{"compound": "SiTeSe", "space_group": "C2/m", "method": "r2SCAN+rVV10", "remark": "elastically unstable", "elastic stiffness constant C11 [GPa]": 29.6, "elastic stiffness constant C12 [GPa]": 5.2, "elastic stiffness constant C13 [GPa]": 9.1, "elastic stiffness constant C22 [GPa]": 120, "elastic stiffness constant C23 [GPa]": 10.4, "elastic stiffness constant C33 [GPa]": 30.4}
{"compound": "La₃Cu₂Zn", "space_group": "Cmmm", "method": "r2SCAN", "reflectance at 450 nm [%]": 55, "reflectance at 550 nm [%]": 56, "reflectance at 633 nm [%]": 55, "reflectance at 650 nm [%]": 54}